Q: What does r²SCAN+rVV10 with HSE06 band edges give for the V_Bi defect in Sr2ZnBiP in P21/m (in the growth that favours it most)?
A: The formation energy for EF in the middle of the band gap is 2.57 eV.

Q: What does r²SCAN+rVV10 give for BaAg2SnSe2S2 in C2?
A: The splitting of the top two valence bands is 1.75 eV.

Q: What does HSE12 give for Ba5SrLa2Zn8 in I4/mmm?
A: The calculated bandgap energy is 0.00 eV.

Task: estimate the r²SCAN result for Sc3MgO in Cm.
Answer: Bader partial charge averaged over Sc sites 0.63 e and Bader partial charge averaged over O sites -1.53 e

Task: estimate the PET-OMAD-S (machine-learned potential) result for Sc4ZrCd5 in P4/mmm.
Answer: elastic stiffness coefficient c44 57.76 GPa, Poisson's ratio νH in the Hill approximation 0.331, longitudinal wave speed cL in a polycrystal 4.141 km s⁻¹, shear sound speed (polycrystalline) 2.084 km s⁻¹ and θD from elastic constants 252.0 K

Task: estimate the r²SCAN result for La2Pd3CuP4 in P-4m2.
Answer: second-order elastic constant C11 181 GPa, second-order elastic constant C12 97.2 GPa, second-order elastic constant C13 95.4 GPa, second-order elastic constant C33 192 GPa, second-order elastic constant C44 57.9 GPa and second-order elastic constant C66 35.6 GPa

Task: estimate the r²SCAN result for Y12FeCo4Pb in Immm.
Answer: bulk modulus K 55 GPa

Q: What does HSE give for the F_O defect in cubic Y2O3 in Ia-3 (remark: shallow levels aren't counted)?
A: The highest thermodynamically stable charge state is 1 e and the q_min (most negative stable charge) is -1 e.

Task: estimate the HSE06 with spin–orbit coupling result for holes in Sr4As2O in I4/mmm.
Answer: thermoelectric power (TEP) at 900 K with doping of 1e+18 per cubic centimetre 682 μV K⁻¹, thermoelectric power (TEP) at 900 K with doping of 1e+19 per cubic centimetre 484 μV K⁻¹, thermoelectric power (TEP) at 900 K with doping of 1e+20 per cubic centimetre 290 μV K⁻¹ and thermoelectric power (TEP) at 900 K with doping of 1e+21 per cubic centimetre 129 μV K⁻¹

Task: estimate the r²SCAN+rVV10 result for RbP5 in Pmc21.
Answer: volume 25.2 Å^3/atom

Task: estimate the r²SCAN result for Sc39N34 in P-3m1.
Answer: 3d-projected local density of states at the Fermi level per eV per scandium atom 0.27 and 2p-projected local density of states at the Fermi level per eV per nitrogen atom 0.015

Q: What does r²SCAN give for Ca3Cu2Al7 in R-3m?
A: The formation energy per atom is -0.36 eV per atom.

Task: estimate the r²SCAN result for MgZn10Ga2 in Fmmm.
Answer: hyperbolic bandwidth 0.00 eV and mean imaginary part of the interband dielectric function from 800 to 2500 nm 112

Task: estimate the r²SCAN+rVV10 result for AgInS2(110) (I-42d) with an InP(110) (F-43m) overlayer, coincidence cell 2.
Answer: work of separation W_sep 1.38 J m-2, minimum distance across the interface 2.41 angstrom and interface dipole potential step -0.37 eV

Task: estimate the r²SCAN result for KIn5S8 in C2/m.
Answer: elastic shear modulus 18.8 GPa, elastic modulus (E) 49.4 GPa, negative ratio of transverse to axial strain 0.31, calculated density 4.30 g cm⁻³, bulk modulus B 42.0 GPa and A^U 1.1

Task: estimate the r²SCAN result for a-Ni50B30Ta20 (remark: a learned potential made the glass; this method failed its lab check).
Answer: total thermal conductivity k (100 K) 1.73 W/m-K, total thermal conductivity k (150 K) 2.45 W/m-K, total thermal conductivity k (200 K) 3.13 W/m-K, total thermal conductivity k (250 K) 3.78 W/m-K, total thermal conductivity k (400 K) 5.74 W/m-K and total thermal conductivity k (500 K) 7.06 W/m-K

Q: What does HSE give for the Pt_La defect in melt-quenched amorphous O60La40 (remark: this method missed its lab check; a learned potential made the glass)?
A: The standard deviation over sites of the vertical charge transition level above the VBM, charge -3 to -2 is 0.12 eV.

Q: What does HSE06 with spin–orbit coupling give for Al0.5625Ga0.4375As0.8125P0.1875/AlP0.8125Sb0.1875 on GaAs(001)?
A: The Ev(Al0.5625Ga0.4375As0.8125P0.1875) - Ev(AlP0.8125Sb0.1875) is 0.065 eV, the calculated band gap Eg of Al0.5625Ga0.4375As0.8125P0.1875 is 1.920 eV and the calculated band gap Eg of AlP0.8125Sb0.1875 is 1.522 eV.

Q: What does r²SCAN+rVV10 give for CsKSnS3 in C2/m?
A: The magnitude of e²qQ/h at the K site is 1.20 MHz, the highest zero-field quadrupole resonance frequency of the K nuclei is 0.623 MHz, the EFG Vzz (Sn) is -14.6 ×10²¹ V/m² and the EFG asymmetry (Sn) is 0.93.

Q: What does r²SCAN with spin–orbit coupling give for Ge2SiS6 in Ibam?
A: The intrinsic thermopower at 900 K with a scattering rate proportional to the density of states is -521 μV K⁻¹.

Q: What does r²SCAN give for Au8AlSn2 in C2/m?
A: The unscreened Drude plasma energy is 6.22 eV, the minimum unscreened ħω_p over polarizations is 5.41 eV, the lowest plasmon frequency is 10.46 eV, the plasmonic figure of merit −ε′/ε″ at 633 nm is 0.96, the solar absorptance of an opaque sample is 23 % and the visible light transmittance of a 10 nm film is 23 %.

Task: estimate the r²SCAN result for UFe2P2 in I4/mmm (remark: metallic, and in good metals electrons carry most of the heat).
Answer: B/G 1.59, longitudinal wave speed cL 5.14 km s⁻¹, sound velocity vT (shear mode) 3.01 km s⁻¹, mean sound velocity vm 3.33 km s⁻¹, Debye temperature 409 K and glass limit of κ_lat 1.1 W/m-K

Q: What does r²SCAN+rVV10 give for RbSmGeSe4 in P212121?
A: The magnitude of e²qQ/h at the Ge site is 10.4 MHz and the highest zero-field quadrupole resonance frequency of the Ge nuclei is 1.63 MHz.

Task: estimate the r²SCAN with HSE06 band edges result for the N_S defect in Ga5As3S3 in Pmm2 (site 2h at 0.5 0.34 0.27) (remark: further charges may be stable).
Answer: (1-/0) defect level above the top of the valence band 0.05 eV and (1-/0) defect level below the bottom of the conduction band 1.66 eV

Q: What does r²SCAN with HSE06 band edges give for the Al_i defect in Al4GeO8 in C2/m (in the growth that favours it most)?
A: The formation energy for EF in the middle of the band gap is 4.10 eV.

Task: estimate the GGA-PBEsol result for W3Pd in Pm-3n.
Answer: calculated bandgap energy 0.00 eV

Task: estimate the r²SCAN+rVV10 result for CdIBr2 in P-1.
Answer: me* at 6° from b 0.33 mₑ, electron effective mass at 26° from [10−1] 4.8 mₑ and electron effective mass at 23° from [101] 5.4 mₑ

Q: What does HSE06 with spin–orbit coupling give for electrons in Li2Sr6Cr2ON8 in P-1?
A: The thermoelectric power (TEP) at 900 K with doping of 1e+18 per cubic centimetre is -752 μV K⁻¹, the thermoelectric power (TEP) at 900 K with doping of 1e+19 per cubic centimetre is -554 μV K⁻¹, the thermoelectric power (TEP) at 900 K with doping of 1e+20 per cubic centimetre is -357 μV K⁻¹ and the thermoelectric power (TEP) at 900 K with doping of 1e+21 per cubic centimetre is -168 μV K⁻¹.

Task: estimate the r²SCAN result for Zn2Ge2As3P in C2.
Answer: hole band mass in a direction inclined at 3° to [100] 0.29 mₑ, b-axis hole mass mh,b 0.36 mₑ and hole eff. mass (3° from ab-plane normal) 0.37 mₑ

Q: What does r²SCAN with spin–orbit coupling give for GaSbTe3 in P21/m?
A: The hole-band spin splitting is 0.00 meV, the linear-in-k valence-band spin-splitting parameter is 0.00 eV Å, the spin splitting of the conduction band is 0.00 meV and the spin-splitting coefficient αCB is 0.00 eV Å.

Q: What does r²SCAN give for Li2CoGeS4 in Pc (at 600 K)?
A: The phonon thermal conductivity is 4.3 W/m-K, the isotopically pure lattice thermal conductivity is 4.3 W/m-K, the lattice contribution to the thermal conductivity with 100 nm grains is 2.9 W/m-K, the lattice heat diffusivity is 2.1 mm²/s, the ρc_v is 2.01 MJ/(m³ K) and the mode-heat-capacity-weighted average anharmonic linewidth as a percentage of frequency is 3.4.

Task: estimate the r²SCAN+rVV10 result for MnTe(0001) (P63/mmc) with a W2C(101) (Pbcn) overlayer.
Answer: minimum interfacial distance 2.07 angstrom and interface dipole barrier -0.85 eV